DFT results

crystal	symmetry	theory	result
wurtzite-derived zinc silicon nitride	-	Boltzmann equation in r2SCAN	ratio of coherence conductivity κ_c to total lattice thermal conductivity κ_L at 300 K (BTE with the r2SCAN functional) 0.40 %; ratio of κ_L in the most conductive direction to that in the least conductive at 300 K (Boltzmann transport, r²SCAN) 1.19; minimum principal component of κ_ph(300 K) from the BTE at the r²SCAN level 50.67 W/mK; mean relative phonon linewidth at 300 K (BTE, r2SCAN) 0.75 %; isotropic average of the lattice thermal conductivity at 300 K at the r2SCAN level 54.37 W/mK
Sr6HfO8	Fm-3m	Boltzmann equation in r2SCAN	ratio of coherence conductivity κ_c to total lattice thermal conductivity κ_L at 300 K (BTE with the r2SCAN functional) 6.78 %; ratio of κ_L in the most conductive direction to that in the least conductive at 300 K (Boltzmann transport, r²SCAN) 1.00; minimum principal component of κ_ph(300 K) from the BTE at the r²SCAN level 4.83 W/mK; average frequency-normalised phonon broadening at 300 K at the r2SCAN level 2.7 %; isotropic average of the lattice thermal conductivity at 300 K at the r2SCAN level 4.83 W/mK